Computed values

GaIn3As3P [Amm2] | MACE-MPA-0+D3(BJ) (machine-learned potential) | unit cell volume 424.8 Å³ | number of atoms in the cell 16 | volume per atom 26.55 Å³
Sn3Si5 [P-43m] | r2SCAN | unit cell volume 202.1 Å³ | number of atoms in the cell 8
Ni3PtSi2 [P-6m2] | r2SCAN | unit cell volume (Z = 1) 71.31 Å³
Bi2PdRuHf2 [I-42d] | HSE06 | unit cell volume (24 atoms) 520.3 Å³ | volume per atom 21.68 Å³
CaLa2O4 [Cmce] | HSE06 | unit cell volume (Z = 4) 464.8 Å³
Al3InN3Sb [Pm] | r2SCAN+SOC | unit cell volume 129.0 Å³ | number of formula units Z 1
Re3Mo4W4Si22 [C2/m] | r2SCAN | unit cell volume (66 atoms) 875.8 Å³
MoVGe4 [C2/m] | HISS | unit cell volume 171.6 Å³ | number of atoms in the cell 12
AlAuO2 [Pna2_1] | r2SCAN+rVV10 | unit cell volume 217.0 Å³ | number of atoms in the cell 16
Al5InSb6 [P3m1] | HSE06 | unit cell volume 363.0 Å³ | number of formula units Z 1
Sn2AlIn [P4/mmm] | r2SCAN | unit cell volume (4 atoms) 98.83 Å³
CuCaOS [Pmmm] | PBEsol | unit cell volume (4 atoms) 65.15 Å³
Zr2MoPd [Fm-3m] | r2SCAN | unit cell volume 293.3 Å³ | number of formula units Z 4 | volume per atom 18.33 Å³
SrScAlTeSe3 [Aem2] | PBEsol | unit cell volume (Z = 4) 792.9 Å³
BiEuO2I [P2_1/m] | r2SCAN | unit cell volume (Z = 2) 245.2 Å³
SnGeSiS6 [Cc] | PET-OMat-S (machine-learned potential) | unit cell volume (36 atoms) 929.8 Å³
As2Sb2SeS2Te3 [P-1] | PBE+D3(BJ) | unit cell volume 525.4 Å³ | number of atoms in the cell 20
Li3HS [Pm-3m] | PBE | unit cell volume 54.90 Å³ | number of atoms in the cell 5
ZrBaS3 [P6_3/mmc] | MACE-MPA-0 (machine-learned potential) | unit cell volume (Z = 2) 265.5 Å³ | volume per atom 26.55 Å³
GaTe [R-3m] | LDA | unit cell volume (hexagonal axes, 12 atoms) 351.3 Å³
VMnFeMg [P-43m] | r2SCAN (remark: doubtful) | unit cell volume (16 atoms) 239.4 Å³
BiGa19As20 [I-4] | r2SCANh | unit cell volume 1857 Å³ | number of formula units Z 2
CuBS2 [C222] | PBEsol | unit cell volume 550.8 Å³ | number of atoms in the cell 40
PdNi4Fe3 [Cmmm] | PET-OMat-S (machine-learned potential) | unit cell volume (Z = 2) 188.1 Å³